DFT results

r²SCAN gives VPd2Be2 (space group P4mm, #99) a conventional cell volume of 117.5 Å³, a number of formula units Z of 2 and a volume per atom of 11.75 Å³.

r²SCAN gives Ta2RuAu (space group P4/mmm, #123) a volume of the unit cell (12 atoms) of 202.1 Å³.

r2SCAN+rVV10 gives Ni2S3 (space group Pmmn, #59) a unit cell volume (Z = 2) of 180.2 Å³.

r²SCAN gives ThMnAs2 (space group P-3m1) a unit cell volume (Z = 1) of 96.48 Å³ and a volume per atom of 24.12 Å³.

MACE-MPA-0 (machine-learned potential) gives SrZrSi2O7 (space group C2, #5) a unit-cell volume (22 atoms) of 295.1 Å³.

SevenNet-l3i5 (machine-learned potential) predicts that TaMo2N3 (space group P-3m1, #164) has a unit cell volume (Z = 1) of 64.15 Å³ and a volume per atom of 10.69 Å³.

r²SCAN predicts that BaNiS2 (space group P4/nmm, #129) has a unit cell volume (8 atoms) of 179.1 Å³ and a volume per atom of 22.39 Å³.

r²SCAN gives ScZnAl (space group P4_122, #91) a unit cell volume (Z = 4) of 206.4 Å³ and a volume per atom of 17.20 Å³.

PET-OMat-S (machine-learned potential) predicts that TiAgZnAl (space group Pmmm, #47) has a unit cell volume of 64.64 Å³ and a number of formula units Z of 1.

r²SCAN predicts that Sc2PtGe6 (space group Cmmm, #65) has a unit-cell volume (18 atoms) of 327.8 Å³.

r2SCAN+rVV10 gives Cu2BeSiSe4 (space group I-42m, #121) a unit cell volume (Z = 2) of 311.5 Å³.

PET-OMAD-S (machine-learned potential) predicts that vacancy-ordered double perovskite Cs2PdBr6 (space group Fm-3m) has a unit cell volume of 1180 Å³, a number of atoms in the cell of 36 and a volume per atom of 32.77 Å³.